{"formula": "Ca4In4AsP3", "sg": "Pm", "xc": "r²SCAN", "conventional cell volume [Å³]": 310.7, "number of formula units Z": 1, "volume per atom [Å³]": 25.90}
{"formula": "Ga4AsN3", "sg": "P-43m, no. 215", "xc": "RPBE", "conventional cell volume [Å³]": 117.9, "number of formula units Z": 1}
{"formula": "Sn2Ag2Ba3", "sg": "C2/m, no. 12", "xc": "GGA-PBEsol", "conventional cell volume (14 atoms) [Å³]": 474.8, "volume per atom [Å³]": 33.91}
{"formula": "anatase-type SnO2", "sg": "I41/amd", "xc": "GGA-PBE", "conventional cell volume (Z = 4) [Å³]": 175.7}
{"formula": "RuIr3", "sg": "Pm-3m", "xc": "GGA-PBEsol", "conventional cell volume (4 atoms) [Å³]": 55.41}
{"formula": "Mo3Sc2Si4", "sg": "Pnma, no. 62", "xc": "r²SCAN", "conventional cell volume [Å³]": 559.4, "number of formula units Z": 4}
{"formula": "Cu3Pt2Rh2", "sg": "C2/m, no. 12", "xc": "r²SCAN", "conventional cell volume [Å³]": 187.5, "number of formula units Z": 2, "volume per atom [Å³]": 13.40}
{"formula": "AlSb", "sg": "Cmcm, no. 63", "xc": "PET-OMat-S (machine-learned potential)", "conventional cell volume (Z = 4) [Å³]": 197.3}
{"formula": "InTlSr2Br5Cl", "sg": "P1, no. 1", "xc": "MACE-MPA-0 (machine-learned potential)", "conventional cell volume (10 atoms) [Å³]": 395.2}
{"formula": "Mn2STe", "sg": "R-3m, no. 166", "xc": "GGA-PBEsol", "conventional cell volume (hexagonal axes) [Å³]": 215.8, "number of formula units Z": 3, "volume per atom [Å³]": 17.98}
{"formula": "SrRu2Ge2", "sg": "I4/mmm", "xc": "r²SCAN", "conventional cell volume [Å³]": 192.7, "number of formula units Z": 2}
{"formula": "Ti15PdSr16O48", "sg": "Fm-3m, no. 225", "xc": "HSE", "conventional cell volume [Å³]": 3779, "number of atoms in the cell": 320}
{"formula": "K2NiF4-type ZnRb2F4", "xc": "PET-MAD-S 1.6 (machine-learned potential)", "conventional cell volume [Å³]": 232.8, "number of formula units Z": 2}
{"formula": "Rb2AgTaS4", "sg": "Fddd", "xc": "GGA-PBEsol", "conventional cell volume (Z = 8) [Å³]": 1851}
{"formula": "CuSrBaO3", "sg": "Imm2, no. 44", "xc": "GGA-PBEsol", "conventional cell volume [Å³]": 188.0, "number of atoms in the cell": 12}
{"formula": "Ba4SrSn5O15", "sg": "P4/mmm", "xc": "MACE-MPA-0 (machine-learned potential)", "conventional cell volume [Å³]": 362.3, "number of formula units Z": 1}
{"formula": "Au6NiCoMn", "sg": "Cm, no. 8", "xc": "SevenNet-0 (machine-learned potential)", "conventional cell volume [Å³]": 294.7, "number of formula units Z": 2}
{"formula": "AgK3Cs2As2", "sg": "P63/mmc, no. 194", "xc": "r2SCAN+rVV10", "conventional cell volume (16 atoms) [Å³]": 600.6, "volume per atom [Å³]": 37.54}
{"formula": "Al2Ga3InAs6", "sg": "Cm, no. 8", "xc": "GGA-PBEsol", "conventional cell volume [Å³]": 581.7, "number of atoms in the cell": 24}
{"formula": "NiPt2Fe", "sg": "Pmmm, no. 47", "xc": "MACE-MPA-0 (machine-learned potential)", "conventional cell volume [Å³]": 54.97, "number of formula units Z": 1}
{"formula": "BaO", "sg": "F-43m", "xc": "GGA-PBEsol", "conventional cell volume [Å³]": 201.2, "number of formula units Z": 4}
{"formula": "Cd6S5Te", "sg": "P3m1, no. 156", "xc": "PET-OMat-S (machine-learned potential)", "conventional cell volume (Z = 1) [Å³]": 332.4}
{"formula": "GeSi2Se6", "sg": "P-31m, no. 162", "xc": "r2SCAN+rVV10", "conventional cell volume (Z = 1) [Å³]": 199.3}
{"formula": "ZnMgCu7Ca3", "sg": "R3m, no. 160", "xc": "GGA-PBEsol", "conventional cell volume (hexagonal axes) [Å³]": 592.5, "number of atoms in the cell": 36, "volume per atom [Å³]": 16.46}